compound & symmetry & case & functional & result \\
\hline
Pd1 Sb2 Sr1 & Cmcm & 121Sb Mössbauer spectrum & r2SCAN+rVV10 & mean isomer shift against InSb -0.55 mm/s \\
Ba3Ga2Sn2 & Immm & - & r²SCAN & field gradient Vzz (Ga) -3.59 ×10²¹ V/m²; field gradient's asymmetry (Ga) 0.02; quadrupole coupling size (Ga) 14.9 MHz; highest NQR line (Ga) 7.43 MHz; field gradient Vzz (Sn) -11.0 ×10²¹ V/m²; field gradient's asymmetry (Sn) 0.86 \\
CsBaNpO4 & I4mm & - & r²SCAN & electron mass (in the ab plane) 2.9 m_e \\
Al3 Cu2 Hf2 Ni1 Sc1 & Amm2 & - & r²SCAN & shear modulus 70.9 GPa; Young's modulus 181 GPa; Poisson ratio 0.27; density 7.73 g/cm³; hydrostatic bulk modulus 133 GPa; universal anisotropy index 0.84 \\